When Fe7HfZr (Cm) (1 + 1 superlattice) is calculated with mBEEF, the total magnetic moment per atom is 1.67 Bohr magnetons per atom.

When Mn6Te5S (R3) is calculated with HSE, the total magnetic moment per atom is 0.00 Bohr magnetons per atom.

When AgF2 (Cmce) is calculated with r²SCAN, the total magnetic moment per atom is 0.00 Bohr magnetons per atom.

When CoCuSc2Sn2 (Pmc21) is calculated with GGA-PBEsol, the total magnetic moment per atom is 0.00 Bohr magnetons per atom.

When V3RhC (C2/m) is calculated with r²SCAN, the total magnetic moment per atom is 0.00 Bohr magnetons per atom.

When CDy3Pb (Pm-3m) is calculated with r²SCAN (remark: 4f moments left out), the total magnetic moment per atom is 0.00 Bohr magnetons per atom.

We ran r2SCAN+rVV10 on InBS3 (Cc) and found that its total magnetic moment per atom is 0.00 Bohr magnetons per atom.

When AlBeY (P-6m2) is calculated with GGA-PBEsol, the total magnetic moment per atom is 0.00 Bohr magnetons per atom.

When FLiMnMoO4 (P-1) is calculated with r²SCAN, the total magnetic moment per atom is 0.00 Bohr magnetons per atom.

When AgCrO8P2 (P-1) is calculated with r2SCAN+U, the total magnetic moment per atom is 0.08 Bohr magnetons per atom.

We ran r²SCAN on Co4Cu5Ni (P2/m) (-0.8% uniaxial strain along [100]) and found that its total magnetic moment per atom is 0.79 Bohr magnetons per atom.

When CuNi2CrO6 (R3) is calculated with r2SCAN+U, the total magnetic moment per atom is 0.30 Bohr magnetons per atom.

When CaH4P2O8 (P-1) is calculated with r²SCAN, the total magnetic moment per atom is 0.00 Bohr magnetons per atom.

We ran r2SCAN+U on BaNi3V2O8(OH)2 (R-3m) and found that its total magnetic moment per atom is 0.00 Bohr magnetons per atom.

We ran r²SCAN on N4TiV3 (Pm-3m) and found that its total magnetic moment per atom is 0.00 Bohr magnetons per atom.

When Ag2CuNi5Ru4 (Cm) (Cm order with 44% unlike pairs) is calculated with GGA-PBEsol, the total magnetic moment per atom is 0.36 Bohr magnetons per atom.

When alpha-IrLi2O3 is calculated with optB86b-vdW, the total magnetic moment per atom is 0.16 Bohr magnetons per atom.

We ran r²SCAN on Al2N (R3m) and found that its total magnetic moment per atom is 0.00 Bohr magnetons per atom.

We ran r2SCAN+U on double perovskite Ca2MnO6Re and found that its total magnetic moment per atom is 0.40 Bohr magnetons per atom.

We ran GGA-PBEsol on Tm2PdPtBi2 (P-4m2) and found that its total magnetic moment per atom is 0.52 Bohr magnetons per atom.

When KMn(HSO4)(SO4)·2H2O (P1) is calculated with r2SCAN+U, the total magnetic moment per atom is 0.26 Bohr magnetons per atom.

We ran r²SCAN on LiO8W2Yb (P2/c) and found that its total magnetic moment per atom is 0.00 Bohr magnetons per atom.

We ran AM05 on 2H delafossite CrCuO2 (spins parallel) and found that its total magnetic moment per atom is 0.75 Bohr magnetons per atom.

When Ba2Ir3LaO12 (R-3m) is calculated with r²SCAN, the total magnetic moment per atom is 0.00 Bohr magnetons per atom.

When La2CoZnTe (P4/mmm) is calculated with r2SCAN+rVV10, the total magnetic moment per atom is 0.00 Bohr magnetons per atom.

When Mn5Fe7Co2Ge2 (Pm) is calculated with r²SCAN, the total magnetic moment per atom is 2.20 Bohr magnetons per atom.

When La3Cu4As4O2 (I4/mmm) is calculated with r²SCAN, the total magnetic moment per atom is 0.00 Bohr magnetons per atom.

We ran r2SCANh on O4PoTi (I41/a) and found that its total magnetic moment per atom is 0.00 Bohr magnetons per atom.

We ran r²SCAN on Hf2VNi2Pd2As4 (Pm) and found that its total magnetic moment per atom is 0.00 Bohr magnetons per atom.

We ran r2SCAN+rVV10 on Zn3CoTe5 (P21) and found that its total magnetic moment per atom is 0.03 Bohr magnetons per atom.

When AlLaSi2 (P-3m1) is calculated with r²SCAN, the total magnetic moment per atom is 0.00 Bohr magnetons per atom.

When ordered ErTe0.5Se0.5 (R-3m) is calculated with r2SCAN+rVV10 (remark: 4f moments left out), the total magnetic moment per atom is 0.00 Bohr magnetons per atom.